[r2SCAN+rVV10] In1 La3 Se6 (Cmc21): effective hole mass parallel to a = 0.39 mₑ, hole eff. mass (c direction) = 2.0 mₑ, m_h* (∥ b) = 34 mₑ